Simulation summary

Within r2SCAN meta-GGA, NiCo3Mg2 in R-3m is found to have a field gradient's asymmetry (Ni) of 0.00, a quadrupole coupling size (Ni) of 9.92 MHz and a highest NQR line (Ni) of 4.96 MHz.